Simulation summary

ordered W0.5Mo0.5S2 (No. 8), 2D sheet, 1L nanosheet
functional: HSE12s
surface ionization energy: 6.22 eV

Ba1 Bi1 Mg2 Sb1 (No. 62), (102) face
functional: r²SCAN
surface ionization energy: 2.66 eV

Ba2 Ca1 O8 V2 (No. 166), (01-15) face, O termination above 2 O, O and Ba2CaV2, from the bulk band edges
functional: HSE
surface ionization energy: 7.41 eV

C6H4Cl3CsN2O3 (No. 11), (110) face, half a plane of H termination above 2 H, N, O, half a plane of H and OCl, from the bulk band edges
functional: HSE
surface ionization energy: 5.73 eV

CaMoF6 (R-3), (0001) surface, ending in Ca over 3 F, from the bulk band edges
functional: r2SCAN+U
surface ionization energy: 7.59 eV

Bi2 Mo1 O6 (No. 29), (100) face, O termination above half a plane of O, Mo, 2 Bi, half a plane of O and 3 O, from the bulk band edges
functional: HSE
surface ionization energy: 6.81 eV